* ZnSnN2 in P-6m2: PBE unit cell volume 52.69 Å³, number of atoms in the cell 4
* Sn2SbO6 in C2: r²SCAN+rVV10 conventional cell volume 882.7 Å³, number of atoms in the cell 72
* ilmenite NaNbO3: r²SCAN cell volume V (hexagonal axes) 384.0 Å³, number of formula units Z 6, volume per atom 12.80 Å³
* PbZn2CdSSe3 in Pmm2: r²SCAN cell volume V (Z = 1) 215.6 Å³, volume per atom 26.95 Å³
* K5AuI4 in I4/mmm: PBEsol conventional cell volume (20 atoms) 836.9 Å³
* MgCu in Cmcm: PET-OMAD-S (machine-learned potential) cell volume (Z = 4) 126.1 Å³, volume per atom 15.76 Å³
* Sr2HfZrO6 in R-3: PBE0 unit cell volume (hexagonal axes) 413.1 Å³, number of formula units Z 3
* ordered Sr0.25Ca0.75GeO3 in Pm: rigid-ion Morse (force field) (remark: doubtful) unit cell volume (20 atoms) 213.8 Å³, volume per atom 10.69 Å³
* Er3Cu4Sn4 in Immm: PBE conventional cell volume (Z = 2) 452.5 Å³
* ordered Ge0.5Si0.5O2 in Pc: rigid-ion Morse (force field) (remark: doubtful) unit cell volume (12 atoms) 218.3 Å³
* HfZrSbP in P-6m2: r²SCAN unit-cell volume 167.4 Å³, number of formula units Z 2
* SrMgGa4 in P-6m2: LDA unit cell volume 119.9 Å³, number of atoms in the cell 6
* C15 ZrMn2 in Fd-3m: SevenNet-0 (machine-learned potential) unit cell volume (Z = 8) 348.1 Å³
* MgZnO2 in R3m: PBEsol unit cell volume (hexagonal axes) 142.0 Å³, number of formula units Z 3
* FePd4Au3 in P4/mmm: r²SCAN cell volume V 125.0 Å³, number of atoms in the cell 8, volume per atom 15.62 Å³
* alpha-SeO2: rev-vdW-DF2 unit cell volume (24 atoms) 353.1 Å³